Calculated properties

PET-OMat-S (machine-learned potential) run on ZrC in I4/mmm finished: volume of the conventional unit cell = 52.23 Å³, number of formula units Z = 2
r2SCAN+D3(BJ)-ATM+SOC run on Ti4Ru3Ag in Pmmm finished: unit-cell volume (8 atoms) = 119.2 Å³, volume per atom = 14.90 Å³